rocksalt TaC [No. 225]
functional: PBEsol
E_form: -0.68 eV/atom
lab value: formation enthalpy -34.2 kcal/mol (NaCl type, 298 K)

CeV2Si2N [No. 123]
functional: PBE
E_form: -0.89 eV/atom

BaSr3 [Fm-3m]
functional: PBEsol
E_form: 0.01 eV/atom

Tl2BiInS4 [No. 10]
functional: r2SCAN
E_form: -0.58 eV/atom

LaZrSe2 [No. 166]
functional: r2SCAN
E_form: -1.72 eV/atom

VWCO [No. 160]
functional: r2SCAN
E_form: -0.77 eV/atom

layered perovskite K2SrTa2O7
functional: HSE06
E_form: -2.83 eV/atom

CsLaF4 [P4mm]
functional: r²SCAN+rVV10
E_form: -3.94 eV/atom

LaAg(CO3)2 [No. 146]
functional: r2SCAN
E_form: -1.93 eV/atom

K2PtBr5 [No. 83]
functional: r2SCAN
E_form: -1.19 eV/atom

LaAgSb2 [No. 129]
functional: PET-OMAD-S (machine-learned potential)
E_form: -0.74 eV/atom

CsAgCrO5 [No. 11]
functional: r²SCAN+U
E_form: -1.32 eV/atom

LaOsSi [Pnma], no spin
functional: r2SCAN
E_form: -0.58 eV/atom

ZrNi9Si4 [No. 140]
functional: r2SCAN
E_form: -0.51 eV/atom

ReO2I2 [No. 139]
functional: vdW-DF-cx
E_form: -0.91 eV/atom

CaNiSi2O6 [No. 15]
functional: r2SCAN
E_form: -2.79 eV/atom

MnGeTe3 [No. 9]
functional: r²SCAN+rVV10
E_form: -0.18 eV/atom

K4LiAl5Te10 [I-4]
functional: HSEsol
E_form: -0.85 eV/atom

NiCuZn [No. 25]
functional: r2SCAN
E_form: -0.14 eV/atom

TiAl7B4 [P-3m1]
functional: r2SCAN
E_form: -0.21 eV/atom

YFe2H [C2/m]
functional: r2SCAN
E_form: -0.09 eV/atom

CaLa2S4 [No. 122]
functional: r²SCAN+rVV10
E_form: -2.52 eV/atom

2H-WTe2 [No. 194]
functional: r²SCAN+rVV10
E_form: -0.07 eV/atom
lab value: WTe2 (Pmn21): formation enthalpy -38 kJ/mol (single crystal, 298.15 K, fluorine combustion calorimetry)

NiVO4 [No. 15]
functional: r²SCAN+U
E_form: -1.70 eV/atom